Simulation summary

V6WSi in Pm-3
functional: DFT-HSE06
lowest zone-centre optic mode frequency (negative when imaginary): 117.7 cm-1

Ti3Pt in Pm-3n, cubic, -1% biaxial strain in the (111) plane
functional: DFT-HSE06
lowest zone-centre optic mode frequency (negative when imaginary): 117.6 cm-1

SrAsH in P21/m
functional: DFT-r2SCAN
lowest zone-centre optic mode frequency (negative when imaginary): 63.81 cm-1

ZrPt2S5Se in P3m1
functional: rVV10
lowest zone-centre optic mode frequency (negative when imaginary): 28.09 cm-1

Mg3AuAg2 in P4/mmm, tetragonal
functional: PET-MAD-S 1.6 (machine-learned potential)
lowest zone-centre optic mode frequency (negative when imaginary): 66.80 cm-1

MgZn3Se4 in Pm, monoclinic
functional: PET-OMat-S (machine-learned potential)
lowest zone-centre optic mode frequency (negative when imaginary): 50.89 cm-1

Be3CdS2Se2 in R3m, rhombohedral, on the lattice of Be3ZnS2Se2
functional: DFT-r2SCAN
lowest zone-centre optic mode frequency (negative when imaginary): 34.53 cm-1
average high-frequency dielectric constant: 5.680
n∞ (orientational average): 2.383
optical birefringence (extraordinary minus ordinary): 0.071

PbZnS2 in Pmn2_1, orthorhombic
functional: optPBE-vdW
lowest zone-centre optic mode frequency (negative when imaginary): 28.89 cm-1

CaHfIr2Al in I-4m2, tetragonal
functional: HSE12s
lowest zone-centre optic mode frequency (negative when imaginary): 107.2 cm-1

Cu2SnSb in R-3m, rhombohedral
functional: DFT-r2SCAN
remark: doubtful: it relaxed to a cell whose proportions differ from the given one's by over 8%
lowest zone-centre optic mode frequency (negative when imaginary): 87.24 cm-1

CuAu-ordered copper aluminum sulfide, at 6 GPa
functional: DFT-PBEsol
lowest zone-centre optic mode frequency (negative when imaginary): 87.59 cm-1
κl,avg (300 K): 10.58 W m-1 K-1
phonon thermal conductivity perpendicular to the c-axis at 300 K: 11.35 W m-1 K-1
κL along the c axis at 300 K: 9.033 W m-1 K-1
direction-averaged lattice contribution to the thermal conductivity at 300 K with every element isotopically pure: 10.70 W m-1 K-1

Na2InAsI6 in R3, rhombohedral
functional: PET-OMAD-S (machine-learned potential)
lowest zone-centre optic mode frequency (negative when imaginary): 27.47 cm-1

Pb2SnSTe2 in P3m1, trigonal, at 1.5 GPa
functional: DFT-PBEsol
lowest zone-centre optic mode frequency (negative when imaginary): 49.52 cm-1

LiIn2NbO6 in R3, rhombohedral
functional: DFT-r2SCAN
lowest zone-centre optic mode frequency (negative when imaginary): 118.3 cm-1
average high-frequency dielectric constant: 4.293
n∞ (orientational average): 2.072
optical birefringence (extraordinary minus ordinary): -0.093

NaAg4Cl5 in I4/mmm, +0.75% uniaxial strain along [001]
functional: DFT-PBEsol
lowest zone-centre optic mode frequency (negative when imaginary): 21.11 cm-1

Zn2SeTe in Pmc2_1, orthorhombic
functional: PET-OMat-S (machine-learned potential)
lowest zone-centre optic mode frequency (negative when imaginary): 42.46 cm-1